monoclinic MgSi16O32(110) in #10, outermost layer Si (out of Si2O3), subsurface SiO3 (out of Si2O3) and O, from the bulk band edges by HSE06 -> surface ionization potential 5.18 eV
orthorhombic HfSi in #65 by r2SCAN+rVV10 -> DOS within ~0.2 eV of E_F 0.424 states/eV per atom, avg. Fermi velocity v_F 5.426 10⁵ m/s
Nb6AlSn in Pm-3 by r2SCAN -> G 46 GPa, Young's modulus E 125 GPa
orthorhombic AuAg5Ca6 in #65 by r2SCAN -> average Bader volume per Ca atom 14.9 Å^3, average Bader volume per Ag atom 34.1 Å^3, average Bader volume per Au atom 37.0 Å^3
trigonal Sc2SrS3 in #164 by r2SCAN -> Sc 3d electron count per atom (filled states) 1.9, S 3p electron count per atom (filled states) 5.0, barycentre of the filled part of the S 3p band referenced to the Fermi energy -5.08 eV
orthorhombic LaSb3O9 in #63, N_O, crystallographic site 8f, atomic coordinates (0, 0.16, 0.62) by r2SCAN with HSE06 band edges -> number of unpaired electrons per defect of charge 0 1, number of unpaired electrons per defect of charge -1 0.00
orthorhombic Pt3Ni3Sc2(112) in #47, outermost layer Pt3Ni3Sc2, subsurface Pt3Ni3Sc2 by r2SCAN -> E_vac − E_F 4.45 eV
MnCo2PtN in P4/mmm by r2SCAN -> plasma frequency 3.74 eV, square root of the mean-square Fermi velocity 3.46 ×10⁵ m/s, bulk resistivity × electron mean free path 13.8 ×10⁻¹⁶ Ω m², plasma frequency along the direction where it is lowest 3.41 eV, maximum Drude plasma frequency 4.32 eV, ρ × λ (best axis) 10.7 ×10⁻¹⁶ Ω m²